InGaO3 in R-3, rhombohedral by r2SCAN meta-GGA -> net moment 0.00 μB/formula unit
La2(CN2)3 in C2/m, monoclinic by r2SCAN meta-GGA -> net moment 0.00 μB/formula unit
CoPtCuAl3 in Pmm2, orthorhombic by SCAN+rVV10 (remark: another spin order may be lower) -> net moment 1.90 μB/formula unit
KLaFeTaO6 in P4mm by r²SCAN+rVV10 (remark: not the ground state) -> net moment 4.74 μB/formula unit
Ni2GaAs in P2_1/c, monoclinic by r2SCAN meta-GGA -> net moment 0.00 μB/formula unit
Y2FeMoO6 in R3, rhombohedral by r²SCAN+U -> net moment 2.0 μB/formula unit
CsCuMnSe2 in Cmme, orthorhombic by r²SCAN+rVV10 -> net moment 0.00 μB/formula unit
ZnTi3N2 in P63/mmc by DFT (PBEsol) -> net moment 0.00 μB/formula unit
Y2Co2Cu in Immm by HSEsol (remark: other calculations of this phase find no net moment) -> net moment 1.90 μB/formula unit
Co7SnAl4 in P-3m1, trigonal by HSEsol (remark: another spin order may be lower) -> net moment 10.65 μB/formula unit
VTe2 in R3m by r²SCAN+rVV10+SOC (remark: other calculations of this phase find no net moment) -> net moment 1.02 μB/formula unit
Ca2Al7 in R-3m by r2SCAN meta-GGA -> net moment 0.00 μB/formula unit
WPt in P4/mmm by r2SCAN meta-GGA -> net moment 0.00 μB/formula unit
Hg3Se2Cl2 in P-4m2 by r²SCAN+rVV10 -> net moment 0.00 μB/formula unit
Li2CaSnGeTe4 in Cm, monoclinic by HSEsol -> net moment 0.00 μB/formula unit
Ti2TaAu in P4/mmm, tetragonal by r2SCAN meta-GGA -> net moment 0.00 μB/formula unit
FeAlF5 in Immm, orthorhombic by DFT (PBEsol) (remark: other calculations of this phase find no net moment) -> net moment 4.00 μB/formula unit
KCaPd2H6 in Fm-3m, cubic by r2SCAN meta-GGA -> net moment 0.00 μB/formula unit
LaMnInS3 in P21/m by r²SCAN+rVV10 -> net moment 0.00 μB/formula unit
corundum-type indium sesquioxide in R-3c, rhombohedral by PBE0 -> net moment 0.00 μB/formula unit
Cr2Ir5Au in I4/mmm, tetragonal by DFT-LDA (remark: another spin order may be lower) -> net moment 3.19 μB/formula unit
Li4V3GaO8 in C2/m, monoclinic by r2SCAN meta-GGA (remark: another spin order may be lower) -> net moment 2.00 μB/formula unit
FeSbOF5 in Imma, orthorhombic by r²SCAN+U -> net moment 0.00 μB/formula unit
Sr2Sc2Ge2O in I4/mmm, tetragonal by HSE06 hybrid DFT -> net moment 0.00 μB/formula unit